DFT results

Compound; Space group; Functional; Result
Hf3AlN; Cmcm; PET-OMAD-S (machine-learned potential); "unit cell volume 327.4 Å³; number of atoms in the cell 20"
Y2Hf3N6; C2/m; r2SCAN meta-GGA; "unit-cell volume 303.2 Å³; number of formula units Z 2"
HgSe; P3221; optB88-vdW; unit cell volume (Z = 3) 157.6 Å³
Hg2GeSe2S2; P21; r2SCAN meta-GGA; "unit cell volume 359.1 Å³; number of formula units Z 2"
Ag2UO4; Cmmm; LDA+U; "unit-cell volume 214.5 Å³; number of formula units Z 2"
Hg2NiNb2O8; C2/c; PBE+U; "volume of the conventional unit cell 677.6 Å³; number of formula units Z 4"
Sn3Si; P-4m2; GGA-PBEsol; unit cell volume (4 atoms) 122.8 Å³
CrSi11O25; P1; r2SCAN meta-GGA; "conventional cell volume 597.5 Å³; number of atoms in the cell 37"
HfSnPtSe6; R3; HSE06+D3(BJ); "unit cell volume (hexagonal axes) 626.4 Å³; number of formula units Z 3"
2H-tantalum disulfide; -; DFT-LDA; cell volume V (Z = 2) 105.8 Å³
Pb2CaFeO4; Pmmm; MACE-MPA-0 (machine-learned potential); "unit cell volume 131.2 Å³; number of formula units Z 1"
Y6Hf12Ga4N9; C2/m; GGA-PBEsol; "unit cell volume 991.4 Å³; number of atoms in the cell 62"
ZrTaNb2N4; P4mm; r2SCAN meta-GGA; "unit cell volume 88.18 Å³; number of formula units Z 1"
GaAl2P2As; I-4m2; r2SCAN meta-GGA; "cell volume 254.2 Å³; number of formula units Z 2"
Hf3GeO8; P-43m; DFT-LDA; "unit-cell volume 123.5 Å³; number of atoms in the cell 12"
V3O5F; Pmn2_1; r2SCAN+U+rVV10; "unit cell volume 181.8 Å³; number of atoms in the cell 18"
Fe9In2GeC3; P-3m1; MACE-MPA-0 (machine-learned potential); "cell volume V 171.3 Å³; number of atoms in the cell 15"
K6Na6BiP3; Cm; r2SCAN meta-GGA; "conventional cell volume 980.0 Å³; number of formula units Z 2"
Al3Ga3P2As4; P3m1; GGA-PBEsol; unit cell volume (12 atoms) 263.3 Å³
InAt; Fm-3m; r2SCAN+SOC; "unit cell volume 354.7 Å³; number of atoms in the cell 8; volume per atom 44.33 Å³"
rubidium hexafluorotantalate; Fm-3m; vdW-DF-C09; "unit cell volume 779.2 Å³; number of atoms in the cell 32"
TiNiB; Cmcm; r2SCAN+rVV10; "unit-cell volume 123.9 Å³; number of formula units Z 4"
SrCa3S4; P4/mmm; r2SCAN meta-GGA; "unit cell volume 194.5 Å³; number of formula units Z 1"
ScGaF6; Fm-3m; HSE06 hybrid DFT; volume of the conventional unit cell (Z = 4) 475.3 Å³